First-principles data

formula & space group & method & result \\
\hline
Au2NbTa & P4/mmm, #123 & PET-OMat-S (machine-learned potential) & E_form -0.1 eV per atom \\
B2Ta2V3 & C2/m, #12 & r2SCAN & theoretical VBM–CBM gap 0.0 eV \\
C2H3O7PU & P21/c, #14 & r²SCAN+rVV10 shifted to the HSE06 gap & refractive index at 589 nm nearly normal to the bc plane 1.70; refractive index n along [010] at λ = 589 nm 1.71; refractive index at 589 nm at 5° to the c axis 1.80 \\
FeSi-type RuSi & P213 & r²SCAN, Reuss's bound at 300 K & bulk modulus in the Reuss approximation at T = 300 K from the r2SCAN meta-GGA 215.5 GPa \\